Simulation summary

With r2SCAN+D4, we obtain for orthorhombic C2Cl4N3P (space group Cmcm) a cell volume V of 776.9 Å³ and a number of formula units Z of 4.
With r2SCAN+rVV10, we obtain for monoclinic Bi3AsTe6 (space group Pm) a cell volume V of 334.3 Å³ and a number of formula units Z of 1.